DFT results

| Compound | Space group | System | Theory | Binding energy of the lowest direct exciton [eV] | Energy of the lowest bright exciton [eV] | Refractive index at 589 nm with excitons | measured |
|---|---|---|---|---|---|---|---|
| thallium scandium fluoride (TlScF6) | R-3, #148 | - | HSE06+BSE | 1.868 | 4.501 | 1.684 | - |
| MgSiO3 post-perovskite | Cmcm | +2% uniaxial strain along [010], other dimensions held | HSE06+BSE | 0.470 | 6.279 | 1.814 | unstrained MgSiO3 (clinoenstatite, P21/c): refractive index = 1.654 (at 589 nm) |
| InAsF6 | R-3, #148 | - | HSE06+BSE | 1.487 | 3.893 | 1.793 | - |
| delafossite copper aluminum dioxide | R-3m, #166 | (11-20) in-plane biaxial strain of -1% | HSE06+BSE | 0.533 | 3.602 | 2.460 | - |